DFT results

* BaNi2P4 (Immm): r2SCAN plasma frequency ω_p 3.5 eV, Fermi velocity v_F (rms) 0.55 ×10⁶ m/s, spin-summed Fermi-level DOS 0.27 per eV per atom, electron-phonon coupling parameter λ_ep 0.28, electron-phonon coupling parameter for transport 0.27, energy below which phonons contribute 50% of the transport coupling constant λ_tr 28 meV
* LaCuAl₃ (I4mm): r2SCAN Drude plasma frequency in the a direction 4.6 eV, Drude plasma energy ħω_p in the c direction 3.8 eV
* TaRu₃ (I4/mmm): r2SCAN Drude plasma frequency in the a direction 6.4 eV, Drude plasma energy ħω_p in the c direction 5.3 eV
* ZrCu₂P₂ (P-3m1): r2SCAN plasma frequency ω_p 2.7 eV, Fermi velocity v_F (rms) 0.63 ×10⁶ m/s, spin-summed Fermi-level DOS 0.11 per eV per atom, electron-phonon coupling parameter λ_ep 0.13, electron-phonon coupling parameter for transport 0.15, energy below which phonons contribute 50% of the transport coupling constant λ_tr 18 meV
* HoAu₃Al₇ (R-3c): r2SCAN Drude plasma frequency in the a direction 4.1 eV, Drude plasma energy ħω_p in the c direction 2.4 eV
* fluorite-type PtAl₂: PBEsol + SOC plasma frequency ω_p 7.5 eV, Fermi velocity v_F (rms) 0.97 ×10⁶ m/s, spin-summed Fermi-level DOS 0.40 per eV per atom, electron-phonon coupling parameter λ_ep 0.40, electron-phonon coupling parameter for transport 0.39, energy below which phonons contribute 50% of the transport coupling constant λ_tr 14 meV
* Mo₂C (P-31m): r2SCAN plasma frequency ω_p 4.7 eV, Fermi velocity v_F (rms) 0.41 ×10⁶ m/s, ω_log 21 meV, α²F(ω)/ω-weighted RMS phonon energy 32 meV, product λ⟨ω²⟩ of electron-phonon coupling strength and mean-square phonon energy 1100 meV², energy below which phonons contribute 50% of the EPC constant λ 19 meV
* Sr₂PdAu₃Al₄ (P-4m2): PBEsol + SOC Drude plasma frequency in the a direction 5.0 eV, Drude plasma energy ħω_p in the c direction 3.0 eV
* HfAuGa (P-6m2): r2SCAN plasma frequency ω_p 2.4 eV, Fermi velocity v_F (rms) 0.34 ×10⁶ m/s, spin-summed Fermi-level DOS 0.35 per eV per atom, electron-phonon coupling parameter λ_ep 0.33, electron-phonon coupling parameter for transport 0.30, energy below which phonons contribute 50% of the transport coupling constant λ_tr 11 meV
* Pr₃TiSb₅ (P6₃/mcm): r2SCAN plasma frequency ω_p 3.3 eV, Fermi velocity v_F (rms) 0.54 ×10⁶ m/s, spin-summed Fermi-level DOS 0.38 per eV per atom, electron-phonon coupling parameter λ_ep 0.43, electron-phonon coupling parameter for transport 0.51, energy below which phonons contribute 50% of the transport coupling constant λ_tr 12 meV
* NdMgPt (P-62m): r2SCAN plasma frequency ω_p 3.5 eV, Fermi velocity v_F (rms) 0.34 ×10⁶ m/s, spin-summed Fermi-level DOS 0.92 per eV per atom, electron-phonon coupling parameter λ_ep 0.77, electron-phonon coupling parameter for transport 0.74, energy below which phonons contribute 50% of the transport coupling constant λ_tr 10 meV
* Ta₂C (Pnnm): r2SCAN Drude plasma frequency in the a direction 3.4 eV, plasma frequency along the b axis 3.4 eV, Drude plasma energy ħω_p in the c direction 3.2 eV
* YZn₃Si (I4mm): r2SCAN Drude plasma frequency in the a direction 4.7 eV, Drude plasma energy ħω_p in the c direction 2.9 eV
* TiNiIrZn (I-4m2): PBEsol + SOC plasma frequency ω_p 4.5 eV, Fermi velocity v_F (rms) 0.52 ×10⁶ m/s, spin-summed Fermi-level DOS 0.38 per eV per atom, electron-phonon coupling parameter λ_ep 0.22, electron-phonon coupling parameter for transport 0.23, energy below which phonons contribute 50% of the transport coupling constant λ_tr 18 meV
* Nb₂W₃Mo₂ (R-3m): PBEsol + SOC Drude plasma frequency in the a direction 6.7 eV, Drude plasma energy ħω_p in the c direction 6.3 eV
* Tm₂Cu₂In (P4/mbm): r2SCAN Drude plasma frequency in the a direction 3.3 eV, Drude plasma energy ħω_p in the c direction 5.4 eV
* La₃SnO (Pm-3m): PBEsol + SOC plasma frequency ω_p 4.7 eV, Fermi velocity v_F (rms) 0.49 ×10⁶ m/s, ω_log 12 meV, α²F(ω)/ω-weighted RMS phonon energy 16 meV, product λ⟨ω²⟩ of electron-phonon coupling strength and mean-square phonon energy 160 meV², energy below which phonons contribute 50% of the EPC constant λ 11 meV